{"compound": "Sr-Mg-Sn compound SrMgSn2", "space_group": "P4/mmm", "method": "r2SCAN meta-GGA", "shortest Mg–Sn distance [Å]": 3.36, "shortest Sr–Sn distance [Å]": 3.36}
{"compound": "Cs2RbInAs2 (cesium rubidium indium arsenide)", "space_group": "Ibam", "method": "r2SCAN+rVV10", "magnitude of the Rb quadrupole coupling constant [MHz]": 27.4, "highest-frequency Rb NQR line [MHz]": 13.9, "EFG tensor eigenvalue Vzz for In [×10²¹ V/m²]": 0.59, "η of the EFG at In": 0.44, "magnitude of the In quadrupole coupling constant [MHz]": 11.0, "highest-frequency In NQR line [MHz]": 1.81}
{"compound": "Fe-Co-In compound FeCo5In4", "space_group": "P4/mmm", "method": "r2SCAN meta-GGA", "unscreened Drude ħω_p [eV]": 4.12, "lowest principal unscreened plasma frequency [eV]": 2.93, "ħω of the lowest plasmon [eV]": 13.28, "solar-weighted absorptance of an optically thick sample [%]": 47, "visible light transmission (VLT) through a 10 nm film [%]": 22, "spectral width of the indefinite-permittivity range [eV]": 0.00}
{"compound": "anatase-type tin dioxide", "measured": "SnO2 (cassiterite, P42/mnm): density 6.95 g/cm³ (single crystal)", "method": "r2SCAN meta-GGA", "ρ [g/cm³]": 6.102, "average distance from each atom to its closest neighbor [Å]": 2.058, "cell length a [Å]": 4.005, "unit-cell edge length c [Å]": 10.23, "min. NN distance for Sn [Å]": 2.058}
{"compound": "Mg3Al2O6", "space_group": "R3m", "method": "HSE06 hybrid DFT", "calculated energy band gap [eV]": 5.44}
{"compound": "SrPd2Ge (strontium palladium germanide)", "space_group": "R-3m", "method": "r2SCAN meta-GGA", "real part of the relative permittivity at 633 nm": -4.3, "ε2 at 633 nm": 6.9}
{"compound": "CsDyZnSe3 (cesium dysprosium zinc selenide)", "space_group": "Cmcm", "method": "r2SCAN+rVV10", "E(VB) − E(VB−1) [eV]": 0.06}
{"compound": "cubic perovskite lanthanum titanium trioxide(310)", "system": "top layer a half layer of O, then LaTiO", "method": "r2SCAN meta-GGA", "work function [eV]": 2.37}
{"compound": "Sr-Ca-Zn-Bi compound SrCaZnBi2", "space_group": "Cmc2_1", "system": "p-type conduction", "method": "HSE06 with spin–orbit coupling", "Seebeck coefficient at 300 K and a carrier concentration of 1e+18 cm⁻³ [μV/K]": -12, "Seebeck coefficient at 300 K and a carrier concentration of 1e+19 cm⁻³ [μV/K]": 0, "Seebeck coefficient at 300 K and a carrier concentration of 1e+20 cm⁻³ [μV/K]": 47}
{"compound": "Nb-Pd compound Nb5Pd", "space_group": "Cmmm", "system": "+2% isotropic strain within the (010) plane", "method": "r2SCAN meta-GGA", "average volume per atom [A^3/atom]": 17.8}
{"compound": "Mn3WO6 (manganese tungsten oxide)", "space_group": "R-3", "method": "r2SCAN+U", "electron DOS effective mass [m_0]": 1.1, "conduction-band effective DOS at 300 K [cm⁻³]": 2.7e+19, "energy difference from the first conduction band to the next with the same spin [eV]": 0.11, "absolute energy difference between the majority- and minority-spin conduction band edges [eV]": 0.08, "hole effective mass [m_0]": 4.5, "m*_DOS,h [m_0]": 4.6}
{"compound": "Ba2BiTaO6 (barium bismuth tantalum oxide)", "space_group": "Pmm2", "method": "r2SCAN meta-GGA", "ΔHf [eV per atom]": -2.69}